Calculated properties

According to DFT-PBEsol, BaBiS3 (space group Imma) has an energy of formation of -0.92 eV per atom.
According to DFT (r2SCAN), K2TcBr2F4 (space group C2/m) has an energy of formation of -2.29 eV per atom.
At the DFT-PBEsol level, MgZrPdAg (space group F-43m) shows an energy of formation of -0.41 eV per atom.
According to DFT (r2SCAN), Sr7BeTa32O88 (space group C2) (nonmagnetic calculation) has an energy of formation of -3.19 eV per atom.
According to r2SCAN+D3(BJ), ordered ZnS0.5Se0.5 (space group I-42d) has an energy of formation of -0.92 eV per atom.
At the DFT (r2SCAN) level, CuGeAsS (space group R3m) shows an energy of formation of -0.28 eV per atom.
According to DFT (r2SCAN), Ti3Sn (space group Pm-3m) has an energy of formation of -0.30 eV per atom.
At the DFT (r2SCAN) level, Na2S2O6 (space group P-31m) shows an energy of formation of -1.68 eV per atom. In the lab, Na2S2O6 (phase not stated) shows a formation enthalpy of -399.9 kcal/mol (298 K).
At the DFT (r2SCAN) level, Ba2CdSbO6 (space group Fm-3m) shows an energy of formation of -2.10 eV per atom.
According to DFT (r2SCAN), Ba2V2O7 (barium divanadate) (space group C2/m) has an energy of formation of -2.98 eV per atom.
According to DFT (r2SCAN), Al2IrO6 (space group P-31m) has an energy of formation of -2.08 eV per atom.
According to DFT (r2SCAN), KInGe (space group P4/nmm) has an energy of formation of -0.24 eV per atom.
According to DFT (r2SCAN), Al8P5Sb3 (space group Pm) has an energy of formation of -0.50 eV per atom.
At the r2SCAN+rVV10 level, SnP2O3Cl8 (space group P-1) shows an energy of formation of -1.43 eV per atom.
At the vdW-DF3-opt2 level, Ta3WTe2S6 (space group Imm2) shows an energy of formation of -0.85 eV per atom.
At the DFT (r2SCAN) level, MgAg2SnTe4 (space group P-42m) shows an energy of formation of -0.37 eV per atom.
At the DFT (r2SCAN) level, ordered CdSe0.2S0.8 (space group R3m) shows an energy of formation of -0.79 eV per atom.
At the MS-B86bl level, Lu4ScCd5 (space group P4/mmm) (remark: doubtful: it includes the strain energy of another functional's geometry) shows an energy of formation of -0.34 eV per atom.
At the r2SCAN+U level, Tl2CrF6 (space group P-3m1) shows an energy of formation of -2.44 eV per atom.
According to DFT (LDA), ordered K0.5Na0.5CN (space group Pmc21) (remark: doubtful: it includes the strain energy of another functional's geometry) has an energy of formation of -0.12 eV per atom.
At the r2SCAN+rVV10 level, BaBi2Sb (space group P4/mmm) shows an energy of formation of -0.55 eV per atom.
At the DFT (r2SCAN) level, RuNbO4 (space group C2/m) (nonmagnetic calculation) shows an energy of formation of -2.03 eV per atom.
According to DFT (LDA), TlTaF6 (space group Fm-3m) has an energy of formation of -3.07 eV per atom.
According to WC, ordered VMo0.5W0.5O5 (space group P-4) (remark: doubtful: it includes the strain energy of another functional's geometry) has an energy of formation of -2.17 eV per atom.